Calculations on Ti5ZnSb2 [I4/mcm] with r2SCAN yield a formation energy per atom of -0.50 eV per atom. With r2SCAN+rVV10, we obtain for K<sub>2</sub>CrSe<sub>3</sub> [C2/c, monoclinic] an average volume per atom of 28.2 Å³ per atom. Calculations on the (001) surface of RuP3 [P-1] (ending in P over Ru, from the bulk band edges) with r2SCAN yield an E<sub>vac</sub> − E<sub>VBM</sub> of 5.43 eV. Calculations on conduction electrons in niobium iron antimonide half-Heusler with r2SCAN + spin-orbit coupling (remark: The undoped crystal's own electrons and holes change the coefficient by 10 μV/K or more up to 10¹⁸ per cm³ at 600 K and up to 10¹⁹ at 900 K, and the second set's often at heavier doping and lower temperature too. Those values hang on the gap, and on giving electrons and holes the same relaxation time. HSE06 gives these bands a gap of 1.25 eV) yield a thermoelectric power (TEP) at 600 K with doping of 1e+18 per cubic centimetre of -539 μV/K, a thermoelectric power (TEP) at 600 K with doping of 1e+19 per cubic centimetre of -353 μV/K, a thermoelectric power (TEP) at 600 K with doping of 1e+20 per cubic centimetre of -171 μV/K and a thermoelectric power (TEP) at 600 K with doping of 1e+21 per cubic centimetre of -51 μV/K. Calculations on C<sub>16</sub>H<sub>15</sub>N<sub>3</sub> [P-1, triclinic] with r2SCAN+rVV10 yield an effective mass of electrons (8° from the normal to the a–c plane) of 4.9 m_e, an effective electron mass at 13° to the c direction of 14 m_e and an electron effective mass at 10° from the normal to the bc plane of 36 m_e. Calculations on ordered PbS<sub>0.8</sub>Te<sub>0.2</sub> [R-3m, rhombohedral] with PBEsol yield a calculated minimum direct band gap of 0.303 eV. Calculations on As2S3 [Pnma] with r2SCAN+rVV10 yield a hole effective mass along the b axis of 0.71 m_e, a m<sub>h</sub>* along c of 6.1 m_e and a hole effective mass along the a axis of 8.5 m_e. With r2SCAN, we obtain for K<sub>4</sub>(O<sub>2</sub>)<sub>6</sub>Br [Im-3, cubic] an average Bader charge of K of 0.88 e, an average Bader charge of Br of -0.82 e and an average Bader charge of O of -0.23 e. With r2SCAN+U, we obtain for Cu<sub>3</sub>(OH)<sub>2</sub>F<sub>4</sub> [P2<sub>1</sub>/c, monoclinic] a d<sub>NN</sub>(O–H) of 0.98 Å, a d<sub>NN</sub>(H–F) of 1.71 Å, a d<sub>NN</sub>(Cu–F) of 1.91 Å and a d<sub>NN</sub>(Cu–O) of 1.94 Å. Calculations on CaNiAl<sub>5</sub> [P4/mmm, tetragonal] with r2SCAN yield an unscreened free-carrier plasma energy ħω_p of 5.13 eV, a minimum Drude plasma frequency over polarization directions of 3.87 eV, a lowest plasmon excitation energy of 15.28 eV, a −Re(ε)/Im(ε) at a wavelength of 633 nm of 0.05, a solar absorptance α<sub>s</sub> (opaque) of 39 % and a visible light transmittance of a 10 nm film of 17 %. With HSE06, we obtain for CsCrP<sub>2</sub>TeS<sub>6</sub> [C2, monoclinic] a calculated smallest direct gap of 2.74 eV and a calculated E<sub>g</sub>^SOC of 2.62 eV. Calculations on HfMoGe [Pnma] with r2SCAN yield an elastic constant C<sub>11</sub> of 315 GPa, an elastic constant C<sub>12</sub> of 159 GPa, an elastic constant C<sub>13</sub> of 101 GPa, an elastic constant C<sub>22</sub> of 255 GPa, an elastic constant C<sub>23</sub> of 126 GPa and an elastic constant C<sub>33</sub> of 355 GPa. With r2SCAN+D3(BJ), we obtain for Sn2PtS6 [C2/m] (at 6 GPa) an average volume per atom of 19.5 Å³ per atom. In the lab, RhAs2 (P21/c) shows a density of 8.15 g/cm³ (arsenopyrite, 298 K). With r2SCAN, we obtain for rhodium diarsenide [P2<sub>1</sub>/c, monoclinic] a shear modulus of elasticity of 91.6 GPa, a modulus of elasticity in tension of 228 GPa, a Poisson ratio (ν) of 0.24, a mass density of 8.01 g cm⁻³, an incompressibility K of 145 GPa and an elastic anisotropy index Aᵁ of 0.58. Calculations on Ca<sub>In</sub> in IGZO [R3m, rhombohedral] (Δμ at the growth limit of lowest defect ΔH<sub>f</sub>) with r2SCAN with HSE06 band edges (remark: further charges may be stable) yield an E<sub>form</sub> at the VBM (q = +1) of 2.48 eV, an E<sub>form</sub> at the VBM (q = 0) of 2.05 eV and an E<sub>form</sub> at the VBM (q = -1) of 2.70 eV. Calculations on Ta<sub>3</sub>N [C2/m, monoclinic] with r2SCAN yield a K<sub>0</sub> of 254 GPa. Calculations on P63mc MoN(10-10) on P63/mmc LaSeF(10-10) with r2SCAN+rVV10 (remark: this method failed a lab check: work of separation) yield a work of separation per unit area of 1.01 J/m2. With PBEsol, we obtain for GaAlAs2 [P-4m2] (+5.4% shear strain between [100] and [001]) (remark: doubtful) an ε<sub>s</sub> of 13.6. With HSE06 + spin-orbit coupling, we obtain for conduction electrons in NiSi<sub>3</sub>P<sub>4</sub> [I-42m, tetragonal] a thermoelectric power (TEP) at 300 K with doping of 1e+18 per cubic centimetre of -558 μV/K, a thermoelectric power (TEP) at 300 K with doping of 1e+19 per cubic centimetre of -361 μV/K, a thermoelectric power (TEP) at 300 K with doping of 1e+20 per cubic centimetre of -173 μV/K and a thermoelectric power (TEP) at 300 K with doping of 1e+21 per cubic centimetre of -46 μV/K. With r2SCAN+U shifted to the HSE06 gap, we obtain for SrMo<sub>2</sub>(PO<sub>4</sub>)<sub>3</sub> [P-1, triclinic] a calculated absorption onset relative to the band gap of 0.04 eV, an energy at which direct absorption first reaches 10 per micrometre of 3.70 eV, an α<sub>dir</sub>(589 nm) of 0.50 per μm and a theoretical maximum power conversion efficiency of a 0.5 μm thick solar cell from direct absorption of 15.2 %. Calculations on TaV<sub>2</sub>C<sub>2</sub> [R-3m, rhombohedral] with PBEsol+DMFT yield a max. long-lived d moment (PM state) of 0.152 μ_B, a max. d-shell μ<sub>inst</sub> of 1.778 μ_B and a quasiparticle mass enhancement factor m*/m<sub>b</sub> of 1.210. With r2SCAN, we obtain for Ti<sub>8</sub>C<sub>4</sub>N [R-3m, rhombohedral] a shear modulus of elasticity of 120 GPa and a modulus of elasticity in tension of 295 GPa. With r2SCAN+U+rVV10, we obtain for TiH<sub>2</sub>I<sub>3</sub> [P6<sub>3</sub>/mmc, hexagonal] a m<sub>e</sub>* of 5.00 m_e. Calculations on the (100) surface of La<sub>2</sub>CuSbS<sub>5</sub> [Ima2, orthorhombic] (terminated by a half layer of S, with LaSbS beneath, from the bulk band edges) with r2SCAN yield a CBM depth below vacuum of 3.90 eV.